Computed values

RhTe6I3 (R-3c), small electron polaron / r²SCAN+rVV10 (remark: no self-trapped carrier was found) / self-trapping energy EST: 0.00 eV
BaAg8 (Imm2), (010) surface / r2SCAN / specific surface energy: 0.70 J/m2
cubic spinel cadmium chromite / r²SCAN+U / opposite-spin valence band edge below the VBM: 1.22 eV / absolute difference between majority- and minority-spin CBM energies: 0.01 eV
Ga16Ru7Sc6 (Fm-3m) / r2SCAN / interband imaginary permittivity ε″ at 3 eV: 9.3 / interband imaginary permittivity ε″ at 5 eV: 9.8
MnTiTe4 (P-3m1), +0.75% shear deformation between [11-20] and [0001] / HSE03 / magnetic moment per atom: 0.55 μ_B/atom
AuPd5As (P4/mmm), substitutional platinum on the palladium site (Pt_{Pd}) (11-fold site), 1 out of 20 / vdW-DF-C09 / electronic density of states near the Fermi level (within about 0.4 eV): 0.546 states/eV per atom
Zn5Nd2Ge3 (P4mm) / anisotropic Eliashberg theory in r²SCAN / anisotropic Migdal–Eliashberg critical temperature Tc calculated with r²SCAN: 2.5 K
TiHf2Al (P4/mmm), in the unit cell of HgHf2Ti / HSE06 / lowest ω_opt(Γ) (< 0 if imaginary): 85.14 cm⁻¹